Simulation summary

| Crystal | Symmetry | Theory | Result |
|---|---|---|---|
| BaMg2PtAl | P4/mmm | r²SCAN | unit-cell volume (Z = 1) 128.0 Å³ |
| BaSrGa2As2 | Pm | GGA-PBEsol | unit-cell volume 160.0 Å³; number of atoms in the cell 6 |